First-principles data

crystal  symmetry  functional  result
tetragonal NaCuSe  P4/nmm, #129  r²SCAN  1D u_rms(Na) at 0 K 0.070 Å; 1D u_rms(Cu) at 0 K 0.065 Å; 1D u_rms(Se) at 0 K 0.046 Å
cubic Pr₃Sb₅O₁₂  I4̄3m, #217  r²SCAN  1D u_rms(Pr) at 0 K 0.034 Å; 1D u_rms(Sb) at 0 K 0.035 Å; 1D u_rms(O) at 0 K 0.060 Å